Computed values

Compound & Symmetry & Method & Result \\
\hline
ScNiRhGe3 (scandium nickel rhodium germanide) & I4/mmm & DFT (r2SCAN) & absolute value of the nuclear quadrupole coupling constant of nickel 13.8 MHz; highest pure quadrupole resonance frequency of nickel 6.90 MHz; zz component of the Rh electric-field-gradient tensor in its principal axis system 3.38 ×10²¹ V/m²; electric field gradient asymmetry η at the rhodium nucleus 0.00 \\
fcc Rh(100)/orthorhombic CaZrO3(100) junction & - & r²SCAN+rVV10 & minimum atom–atom distance between film and substrate 2.00 Å; interfacial dipole energy 1.09 eV \\